r2SCAN+rVV10 run on TlPbDyBr₆ [P3̄1c] finished: ab-plane effective electron mass = 1.4 m_0, me* along c = 1.6 m_0